DFT results

formula, space group, functional, entropy of lattice vibrations at 50 K [J/(mol K)], entropy of lattice vibrations at 100 K [J/(mol K)], entropy of lattice vibrations at 200 K [J/(mol K)], entropy of lattice vibrations at 298 K [J/(mol K)], entropy of lattice vibrations at 600 K [J/(mol K)], entropy of lattice vibrations at 1000 K [J/(mol K)], experiment
triclinic Y₂V₂O₇, P1̄, r²SCAN+U, 13, 52, 141, 216, 380, 513, -
monoclinic Al₃AsSe₃, Cm, r²SCAN+rVV10, 25.2, 72.1, 151.2, 210.7, 324.8, 412.3, -
V4SiSe8, F-43m, r²SCAN, 36, 130, 294, 410, 627, 790, -
triclinic sodium metaphosphate (NaPO3), P1̄, r²SCAN, 6.5, 24.0, 60.5, 90.5, 158.0, 216.0, "Na3P3O9 (Pnma): standard entropy = 68.47 cal/(mol K) (298 K, low-temperature heat capacity)"